At the Stillinger-Weber (force field) level, Cd5SSeTe3 (R3m, No. 160) shows a unit-cell volume (hexagonal axes) of 921.7 Å³ and a number of formula units Z of 3.
At the r²SCAN level, SnSc<sub>8</sub>Ge<sub>3</sub>N<sub>2</sub> (Amm2, No. 38) shows a unit-cell volume of 526.9 Å³ and a number of atoms in the cell of 28.
At the PBEsol level, antifluorite K<sub>2</sub>Te shows a unit-cell volume (12 atoms) of 531.4 Å³ and a volume per atom of 44.28 Å³.
At the PBE level, ZrAs2O7 (R-3) shows a unit-cell volume (hexagonal axes, 30 atoms) of 543.0 Å³.
According to PBE, SnMgAs<sub>2</sub> (P3m1, No. 156) has a unit-cell volume (4 atoms) of 114.7 Å³.
According to r²SCAN, Au<sub>8</sub>Cu<sub>3</sub>Pd<sub>8</sub> (P-1, No. 2) has a unit-cell volume of 294.7 Å³, a number of atoms in the cell of 19 and a volume per atom of 15.51 Å³.
At the r²SCAN+rVV10 level, Mg2HgZnPo4 (I-42m) shows a unit-cell volume of 566.1 Å³ and a number of formula units Z of 2.
At the r²SCAN+rVV10 level, KBe<sub>2</sub>BO<sub>3</sub>F<sub>2</sub> (R32, No. 155) shows a unit-cell volume (hexagonal axes, 27 atoms) of 302.7 Å³.
According to MACE-MPA-0 (machine-learned potential), Ni<sub>2</sub>Co<sub>5</sub>Mn (I4/mmm, No. 139) has a unit-cell volume of 178.2 Å³ and a number of atoms in the cell of 16.
According to r²SCAN, Sc<sub>4</sub>NO<sub>3</sub> (Pm-3m, No. 221) has a unit-cell volume of 88.37 Å³ and a number of atoms in the cell of 8.
At the PBEsol level, Sb<sub>6</sub>O<sub>13</sub> (Imm2, No. 44) shows a unit-cell volume (Z = 2) of 549.9 Å³.
According to r²SCAN, Pt<sub>6</sub>IrNi<sub>3</sub>B (Cmcm, No. 63) has a unit-cell volume (44 atoms) of 592.7 Å³.
According to LDA, atokite (SnPd<sub>3</sub>) has a unit-cell volume of 61.09 Å³ and a number of atoms in the cell of 4.
At the PBE level, LaKS<sub>2</sub> (R-3m, No. 166) shows a unit-cell volume (hexagonal axes, Z = 3) of 353.6 Å³.
According to PBEsol, MoTiN (I4<sub>1</sub>md, No. 109) has a unit-cell volume (Z = 4) of 141.9 Å³.
At the PBE level, Ta<sub>2</sub>SnMgO<sub>8</sub> (Amm2, No. 38) shows a unit-cell volume (24 atoms) of 339.4 Å³ and a volume per atom of 14.14 Å³.
At the HSEsol level, ZnCd<sub>2</sub>MgS<sub>4</sub> (P-42m, No. 111) shows a unit-cell volume of 180.9 Å³ and a number of atoms in the cell of 8.
At the LDA level, Ta<sub>2</sub>LiNaO<sub>6</sub> (Cmmm, No. 65) shows a unit-cell volume of 226.6 Å³ and a number of formula units Z of 2.
At the r²SCAN level, SrLa3Mn4Sn4 (P4mm) shows a unit-cell volume (Z = 1) of 322.6 Å³.
At the LDA level, SnPbCl<sub>6</sub> (Pmma, No. 51) shows a unit-cell volume (Z = 2) of 416.6 Å³.
According to HSE06+D3, PtSn3S8 (P4332) has a unit-cell volume (Z = 4) of 1029 Å³.
According to r²SCAN+D3, L21 GaFeCo<sub>2</sub> has a unit-cell volume (Z = 4) of 180.0 Å³ and a volume per atom of 11.25 Å³.
According to TPSS, SiGe (P-3m1) has a unit-cell volume of 84.46 Å³ and a number of atoms in the cell of 4.
According to PBEsol, ZnHg<sub>2</sub>MgSe<sub>4</sub> (Pmm2, No. 25) has a unit-cell volume (8 atoms) of 212.3 Å³.